Computed values

When Cu 2p in CuSiO₃ (copper(II) metasilicate) [Pmma, No. 51] (reference: copper, in space group 225) is calculated with DFT-r2SCAN (remark: Divalent Cu's line probably comes out about 2 eV too low, so even the shift's sign may be wrong), the core-level shift excluding final-state screening is -0.70 eV.
When Ru 3d in GaRuO₄ [P2₁/c, No. 14] (reference: ruthenium, in space group 194) is calculated with DFT-r2SCAN, the core-level shift excluding final-state screening is 1.55 eV.